First-principles data

| Crystal | Space group | Theory | Result |
|---|---|---|---|
| RhPtAl | I4mm | DFT (r2SCAN) | principal EFG component Vzz at the Rh site 3.09 ×10²¹ V/m²; ηQ(Rh) 0.00; principal EFG component Vzz at the Al site -0.32 ×10²¹ V/m²; ηQ(Al) 0.00; Al quadrupolar coupling magnitude 1.15 MHz; highest ν_NQR(Al) 0.344 MHz |
| GeNb3O6 | P6_3/mcm | DFT (r2SCAN) | principal EFG component Vzz at the Ge site -5.56 ×10²¹ V/m²; ηQ(Ge) 0.00; Ge quadrupolar coupling magnitude 26.3 MHz; highest ν_NQR(Ge) 4.39 MHz; principal EFG component Vzz at the O site 2.71 ×10²¹ V/m²; ηQ(O) 0.81 |
| AgCl8Co2K3 | P-3m1 | r2SCAN+U+rVV10 | principal EFG component Vzz at the Ag site -1.75 ×10²¹ V/m²; ηQ(Ag) 0.07; principal EFG component Vzz at the Co site 0.80 ×10²¹ V/m²; ηQ(Co) 0.03; Co quadrupolar coupling magnitude 8.11 MHz; highest ν_NQR(Co) 1.74 MHz |
| Ti3MoRu | Cmcm | DFT (r2SCAN) | principal EFG component Vzz at the Mo site 0.46 ×10²¹ V/m²; ηQ(Mo) 0.73; Mo quadrupolar coupling magnitude 0.246 MHz; highest ν_NQR(Mo) 0.068 MHz; principal EFG component Vzz at the Ru site 1.16 ×10²¹ V/m²; ηQ(Ru) 0.37 |
| Y2O2Se | P63/mmc | DFT (r2SCAN) | principal EFG component Vzz at the Y site -0.25 ×10²¹ V/m²; ηQ(Y) 0.00; principal EFG component Vzz at the O site -1.78 ×10²¹ V/m²; ηQ(O) 0.00; O quadrupolar coupling magnitude 1.10 MHz; highest ν_NQR(O) 0.330 MHz |
| C12H8CdI2N2 | C2/c | r2SCAN+rVV10 | principal EFG component Vzz at the N site -7.26 ×10²¹ V/m²; ηQ(N) 0.12; N quadrupolar coupling magnitude 3.59 MHz; highest ν_NQR(N) 2.80 MHz; principal EFG component Vzz at the Cd site 7.75 ×10²¹ V/m²; ηQ(Cd) 0.53 |
| Pt4ScTa | C2/m | DFT (r2SCAN) | principal EFG component Vzz at the Sc site 4.22 ×10²¹ V/m²; ηQ(Sc) 0.27; Sc quadrupolar coupling magnitude 22.5 MHz; highest ν_NQR(Sc) 4.78 MHz |
| Ag3O | P-31m | DFT (r2SCAN) | principal EFG component Vzz at the Ag site 9.98 ×10²¹ V/m²; ηQ(Ag) 0.59; principal EFG component Vzz at the O site 2.96 ×10²¹ V/m²; ηQ(O) 0.00; O quadrupolar coupling magnitude 1.83 MHz; highest ν_NQR(O) 0.550 MHz |